Formula & Space group & Theory & Remark & Result \\
\hline
1T''-vanadium(IV) telluride & - & rev-vdW-DF2 & - & volume of the unit cell 435.4 Å³; number of atoms in the cell 18 \\
orthorhombic AgMo & Cmme & EAM (force field) & - & cell volume 134.1 Å³; number of formula units Z 4 \\
orthorhombic Ni$_{2}$HfSi & Pnma & r2SCAN meta-GGA & - & volume of the unit cell (16 atoms) 213.1 Å³ \\
orthorhombic Ce$_{2}$RhCuGe$_{4}$ & Amm2 & GGA-PBEsol & - & unit cell volume 302.0 Å³; number of formula units Z 2 \\
orthorhombic TiCoCuAl & Pmm2 & SevenNet-l3i5 (machine-learned potential) & - & cell volume 52.78 Å³; number of formula units Z 1 \\
Cu3In2Ge & Amm2 & GGA-PBEsol & - & cell volume V 194.5 Å³; number of atoms in the cell 12 \\
monoclinic ZnMn$_{3}$O$_{4}$ & P2$_{1}$ & r2SCAN meta-GGA & - & volume of the conventional unit cell (16 atoms) 202.6 Å³ \\
orthorhombic HfGe$_{3}$O$_{8}$ & Immm & r2SCAN meta-GGA & - & conventional cell volume 244.3 Å³; number of formula units Z 2; volume per atom 10.18 Å³ \\
HfPt2Se3S2Te & Cm & PBE+D3(BJ) & - & cell volume V 394.2 Å³; number of atoms in the cell 18 \\
rhombohedral B$_{3}$AsSe$_{2}$ & R3m & optB88-vdW & - & volume of the unit cell (hexagonal axes, 18 atoms) 284.0 Å³ \\
L12 FeNi3 & Pm-3m & r2SCANh & - & unit-cell volume (Z = 1) 43.88 Å³ \\
rhombohedral Li$_{2}$NiMn$_{3}$O$_{8}$ & R$\bar{3}$m & PBE+U & - & unit-cell volume (hexagonal axes, Z = 3) 428.8 Å³ \\
hexagonal SrHf$_{3}$N$_{4}$ & P6$_{3}$/mmc & r2SCAN meta-GGA & - & volume of the conventional unit cell (16 atoms) 204.6 Å³ \\
rhombohedral Y$_{9}$Sb$_{7}$O$_{24}$ & R3m & r2SCAN meta-GGA & - & unit cell volume (hexagonal axes, 120 atoms) 1856 Å³ \\
Re4Si7 & Cm & revPBE+D3 & - & volume of the unit cell (Z = 4) 585.2 Å³ \\
AgGaCl5 & I-4 & r2SCAN+rVV10 & - & unit cell volume (14 atoms) 330.0 Å³ \\
orthorhombic LuCl$_{2}$F & Immm & optB86b-vdW & - & cell volume V (8 atoms) 191.1 Å³; volume per atom 23.89 Å³ \\
tetragonal GeRe$_{2}$O$_{6}$ & P4$_{2}$/mnm & r2SCAN meta-GGA & - & unit cell volume 187.4 Å³; number of atoms in the cell 18 \\
tetragonal Ba$_{2}$PdAg$_{3}$Ga$_{4}$ & P$\bar{4}$m2 & HSE12s & - & unit cell volume (Z = 1) 235.5 Å³ \\
W2N & P63/mmc & r2SCAN+rVV10 & - & volume of the unit cell 72.24 Å³; number of atoms in the cell 6; volume per atom 12.04 Å³ \\
MoBO4 & I-4 & SevenNet-l3i5 (machine-learned potential) & doubtful: it relaxed to a cell whose proportions differ from the given one's by over 8% & unit-cell volume 190.2 Å³; number of formula units Z 2 \\
rhombohedral In$_{4}$GaP$_{2}$Sb$_{3}$ & R3m & r2SCAN+rVV10 & - & unit cell volume (hexagonal axes) 888.1 Å³; number of formula units Z 3 \\
IrPt3Si4 & Pm & optB86b-vdW & - & volume of the unit cell (Z = 1) 119.8 Å³ \\
monoclinic Na$_{3}$Fe$_{6}$O$_{10}$ & C2/c & r2SCAN+U & - & volume of the unit cell 819.3 Å³; number of atoms in the cell 76; volume per atom 10.78 Å³ \\